PBEsol+DMFT run on CrIr3 in P63/mmc, #194, uniaxial [0001] strain of +2.25% finished: γel = 12.060 mJ/(mol K²)
PBEsol+DMFT run on NiSb2Sn in P3m1, #156 finished: γel = 6.604 mJ/(mol K²)
PBEsol+DMFT run on Cu2RhTi(100) surface in I4/mmm, #139, 5.3 Å thin film finished: γel = 11.224 mJ/(mol K²)
PBEsol+DMFT run on Hf2N2Ti in C2/m, #12 finished: γel = 3.950 mJ/(mol K²)
PBEsol+DMFT run on Cu2PdTi in P4/mmm, #123 finished: γel = 29.324 mJ/(mol K²)
PBEsol+DMFT run on CoNiZnGe in F-43m, (110) surface, 6.0 Å film finished: γel = 10.244 mJ/(mol K²)
PBEsol+DMFT run on Co2Ga2Sr(100) surface in P4/nmm, #129, 10.4 Å thin film finished: γel = 23.735 mJ/(mol K²)
PBEsol+DMFT run on In2Ni in Fm-3m, #225, in the PdIn2 lattice finished: γel = 4.227 mJ/(mol K²)
PBEsol+DMFT run on VFeNi2 in P4/mmm, +1% biaxial strain in the (001) plane finished: γel = 22.896 mJ/(mol K²)
PBEsol+DMFT run on GeTi3 in Pm-3n, #223 finished: γel = 17.504 mJ/(mol K²)
PBEsol+DMFT run on Ti6CSb in R-3 finished: γel = 14.224 mJ/(mol K²)
PBEsol+DMFT run on GaSi2Ti2 in C2/m, #12 finished: γel = 7.145 mJ/(mol K²)
PBEsol+DMFT run on VPtPd6 in P4/mmm finished: γel = 27.136 mJ/(mol K²)
PBEsol+DMFT run on YPdNiIn in F-43m, (110) surface, 9.3 Å film finished: γel = 7.628 mJ/(mol K²)
PBEsol+DMFT run on CrSn4 in Im-3m, #229, in the CrAl4 lattice finished: γel = 30.445 mJ/(mol K²)
PBEsol+DMFT run on Mo2Se2Te4V in P3m1, #156, biaxially strained by -1% in the (0001) plane finished: γel = 20.772 mJ/(mol K²)